Calculated properties

| formula | symmetry | system | functional | result |
|---|---|---|---|---|
| cubic MgPd3P16F48 | F-43m | - | HSE06 | theoretical E_gap 0.00 eV |
| orthorhombic RhPd14Sn | Amm2 | - | r2SCAN | local magnetic moment on Rh 0.94 μ_B |
| orthorhombic Nb5Pd | Cmmm | - | HSE03 | theoretical E_gap 0.00 eV |
| tetragonal MnFeAlS4 | P4_122 | - | r2SCAN | d(log moment)/d(log volume) 0.40; modulus of hydrostatic compression 81.2 GPa |
| cubic Co3CrSe4 | P-43m | - | r2SCAN | minimum cobalt–selenium bond distance d_min 2.40 Å; minimum chromium–selenium bond distance d_min 2.42 Å |
| 3C-SrIrO3 | - | (001) surface plane, terminated by a half layer of Sr2Ir2, with O beneath | r2SCAN | specific surface energy 1.32 J m-2 |
| monoclinic Co5Ni | C2/m | - | r2SCAN | Co 3d projected DOS at the Fermi level (states/eV per Co atom) 0.76; Ni 3d projected DOS at the Fermi level (states/eV per Ni atom) 0.81 |
| rhombohedral Ba3Sc4O9 | R-3m | - | SevenNet-l3i5 (machine-learned potential) | isotropic shear modulus μ (Hill approximation) 60.15 GPa; Young's modulus E in the Hill approximation 154.3 GPa; Voigt-Reuss-Hill Poisson ratio ν_VRH 0.283; aggregate compressional wave velocity VP 6.210 km s⁻¹; vt (polycrystal) 3.419 km s⁻¹; Debye temperature (elastic) 461.7 K |